DFT results

compound & space group & theory & remark & result \\
\hline
Sr3TiTa4O15 & Pc & DFT (r2SCAN) & - & magnetic moment 0.00 μB/formula unit \\
Fe8Co2Si & R-3m & DFT (r2SCAN) & - & net moment per formula unit 23.41 μB \\
Hf2TiN & P63/mmc & DFT (r2SCAN) & - & total magnetic moment 0.00 μB per formula unit \\
Nb4GaB & Cmcm & DFT (r2SCAN) & - & total magnetic moment 0.00 μB per formula unit \\
Na3Li3Hg2 & Pn-3m & DFT (r2SCAN) & - & magnetic moment per formula unit 0.00 μB \\
ScMg3 & I-43m & DFT (r2SCAN) & - & net moment per formula unit 0.00 μB \\
Y6SbO12 & R-3 & DFT (r2SCAN) & - & total spin moment per formula unit 1.00 μB \\
Cu2Ti3O7 & P21/c & DFT (r2SCAN) & - & magnetic moment 0.00 μB per formula unit \\
NiGe2O6 & P42/mnm & DFT (r2SCAN) & - & total magnetic moment 0.00 μB/formula unit \\
ScMg2Cu & Cmcm & DFT (r2SCAN) & - & net magnetisation per formula unit 0.00 μB \\
Cs2RuF6 & P-3m1 & optB88-vdW+SOC & another spin order may be lower & total spin moment 1.98 μB/formula unit \\
Ag2Te2S & C2/m & r2SCAN+rVV10 & - & total spin moment per formula unit 0.00 μB \\
Eu2NiGa3 & P63/mmc & PBE+U & another spin order may be lower & total magnetic moment 14.19 μB/formula unit \\
Bi3O4Cl & P4/mmm & DFT (PBE) & - & net moment per formula unit 0.00 μB \\
Ag2HgSiTe4 & Pmn21 & r2SCAN+rVV10 & - & net magnetisation 0.00 μB per formula unit \\
C16H19CrS2 & P-1 & r2SCAN+rVV10 & - & magnetic moment per formula unit 0.00 μB \\